DFT-r2SCAN run on FeCo₃ (I4/mmm) finished: saturation magnetic polarisation J_s = 2.15 T, spin polarization at the Fermi level = -56 %
DFT-r2SCAN run on Sr₂ZnAl₂ (C2/m) finished: EFG tensor eigenvalue V_zz for Zn = 2.03 ×10²¹ V/m², Zn quadrupolar asymmetry parameter η_Q = 0.54, Zn quadrupolar coupling constant C_Q (absolute value) = 5.98 MHz, max. NQR freq. (Zn) = 1.71 MHz
r2SCAN+rVV10 run on BaSiSe₃ (P2₁/c) finished: calculated direct gap E_g^dir = 2.72 eV
DFT-HSE06 run on YAP (YAlO₃), N dopant on an O site, site 8d at 0.21 0.54 0.71 (remark: further charges may be stable) finished: (0/+3) CTL above the VBM = 1.50 eV, (0/+3) CTL below the CBM = 5.93 eV, acceptor ionization energy (-1/0) = 2.36 eV, (-1/0) CTL below the CBM = 5.07 eV
DFT-r2SCAN run on Mg₂IrGa₃ (R3̄m) finished: Ir 5d orbital occupancy per atom = 8.3, mean energy of the filled iridium 5d states measured from the Fermi level = -3.29 eV, Ga 4s orbital occupancy per atom = 1.1, mean energy of the filled gallium 4s states measured from the Fermi level = -7.52 eV, Ga 4p orbital occupancy per atom = 2.7, mean energy of the filled gallium 4p states measured from the Fermi level = -4.32 eV
DFT-HSE06 run on AgGaSe₂O₈ (C2/m) finished: electron effective mass = 0.42 m_0
DFT-r2SCAN run on La₂Pt₄Ga₃Si (P4̄m2) finished: Re ε_r at 633 nm wavelength = -4.6, imaginary part of the dielectric function at 633 nm = 13
r2SCAN+SOC run on Au2HgPbTe4 (I-42m), on the lattice of Au2HgGeTe4 finished: average DOS within approximately ±0.2 eV of the Fermi level = 0.258 states/eV per atom